Calculated properties

With DFT-PBEsol, we obtain for RbCa2O6At (#148) a unit cell volume (hexagonal axes) of 499.3 Å³ and a number of formula units Z of 3.
With DFT-PBEsol, we obtain for In3BSbAs3 (#160) a unit cell volume (hexagonal axes) of 614.2 Å³, a number of atoms in the cell of 24 and a volume per atom of 25.59 Å³.
With DFT-PBEsol, we obtain for KAgSb2S4 (#5) a conventional cell volume (16 atoms) of 415.4 Å³.
Calculations on YAlAc2O6 (#225) with DFT (r2SCAN) yield a cell volume of 540.0 Å³ and a number of formula units Z of 4.